{"compound": "NaLiMgSe2", "space_group": "P3m1, no. 156", "method": "HSE06", "total magnetic moment per formula unit [μB]": 0.00}
{"compound": "Na2Se2", "space_group": "P6_3/mmc, no. 194", "method": "HSE06", "magnetic moment [μB per formula unit]": 0.00}
{"compound": "Mn4Fe6O15", "space_group": "C2/c, no. 15", "method": "HSE06", "magnetic moment per formula unit [μB]": 0.00}
{"compound": "Ba2AgNiSb2", "space_group": "P-6m2", "method": "r2SCAN", "net magnetic moment [μB/formula unit]": 0.32}
{"compound": "V3Si2O8", "space_group": "Pc, no. 7", "method": "r2SCAN+U", "total spin moment [μB/formula unit]": 0.00}
{"compound": "MoPtMn2", "space_group": "F-43m, no. 216", "method": "PBEsol", "remark": "another spin order may be lower", "magnetic moment [μB/formula unit]": 4.59}
{"compound": "Cu4TeSe5", "space_group": "Pmmn", "method": "r2SCAN", "net magnetic moment [μB per formula unit]": 0.00}
{"compound": "ZnIn2SnAs4", "space_group": "I-42m, no. 121", "method": "rev-vdW-DF2", "net magnetic moment [μB per formula unit]": 0.00}
{"compound": "Na2GeS3", "space_group": "P2_1/c, no. 14", "method": "r2SCAN", "magnetic moment [μB per formula unit]": 0.00}
{"compound": "GdAuSTe", "space_group": "R-3m", "method": "rVV10", "remark": "another spin order may be lower", "total spin moment [μB per formula unit]": 6.96}
{"compound": "La2CuTiS5", "space_group": "Cmc21", "method": "r2SCAN", "total magnetization [μB per formula unit]": 0.00}
{"compound": "Ti3PtAu2", "space_group": "P4/mmm, no. 123", "method": "HSE06", "remark": "another spin order may be lower", "total spin moment [μB per formula unit]": 3.37}
{"compound": "MnAg2Sn", "space_group": "Fm-3m", "method": "AM05", "remark": "another spin order may be lower", "net moment [μB/formula unit]": 4.18}
{"compound": "AgZnAl2", "space_group": "R-3m, no. 166", "method": "r2SCAN", "net magnetic moment [μB per formula unit]": 0.00}
{"compound": "Mn2Co3Ge", "space_group": "P6_3/mmc, no. 194", "method": "BEEF-vdW", "total spin moment per formula unit [μB]": 10.58}
{"compound": "CsCd2AlTe4", "space_group": "C222_1, no. 20", "method": "r2SCAN", "magnetic moment [μB/formula unit]": 0.00}